DFT results

Q: What does r2SCAN with the gap of HSE06, with independent particles give for monoclinic K8Ba4Y4Se11SI3Br (P21/m, no. 11)?
A: The imaginary refractive index k of the film at 193 nm is 1.19 and the Re(ñ) of the film at 193 nm is 2.28.

Task: estimate the r2SCAN with the gap of HSE06, with independent particles result for Ac6OsO12 (R-3).
Answer: imaginary refractive index k of the film at 193 nm 0.25 and Re(ñ) of the film at 193 nm 2.32

Q: What does r2SCAN, with independent particles give for tetragonal Gd2AuBi4 (P-4m2, no. 115)?
A: The imaginary refractive index k of the film at 193 nm is 1.96 and the Re(ñ) of the film at 193 nm is 1.15.

Task: estimate the r2SCAN, with independent particles result for monoclinic CsHgTl (C2/m, no. 12).
Answer: imaginary refractive index k of the film at 193 nm 1.03, Re(ñ) of the film at 193 nm 0.73 and thickness needed to block 193 nm light to OD 3 111 nm

Task: estimate the r2SCAN, with independent particles result for orthorhombic Sm2Ru (Pnma, no. 62).
Answer: imaginary refractive index k of the film at 193 nm 2.11, Re(ñ) of the film at 193 nm 1.06 and thickness needed to block 193 nm light to OD 3 53 nm